Within HISS, Hg4SSe2Te in I-42m is found to have a calculated band-gap energy of 0.21 eV. Within r²SCAN, at 300 K with vibrations, RbBa$_{3}$TaO$_{6}$ in No. 167 is found to have a V(300 K) from r2SCAN with phonon contributions of 18.17 A^3/atom. Within DFT-r2SCAN, the A15 Cr$_{3}$Ir(100) surface is found to have an E$_{surf}$ of 2.49 J/m^2. the TaW(111) surface in No. 65 was studied in r²SCAN+rVV10, where its vacuum work function equals 4.91 eV. the titanium(0001)/strontium oxide (001) interface was studied in r²SCAN+rVV10, where its separation between the metal and substrate slabs equals 2.38 Å. Fe$_{3}$Co$_{3}$Ni$_{2}$ in No. 71 was studied in DFT-r2SCAN, where its reflectance at 450 nm equals 55 %, its reflectance at 550 nm equals 54 %, its reflectance at 633 nm equals 56 % and its reflectance at 650 nm equals 57 %. Within DFT-r2SCAN, the Al$_{8}$Si(101) surface in No. 139 (3.6 Å thick layer) is found to have an E$_{surf}$ of 1.14 J/m^2. Within r²SCAN+rVV10, a film of tetragonal Ti$_{3}$Ge(100) on cubic LuMg(100) is found to have a work of separation per unit area of 3.13 J/m^2, a minimum distance across the interface d$_{min}$ of 2.81 Å and a Φ(film) − Φ(substrate) of 0.19 eV.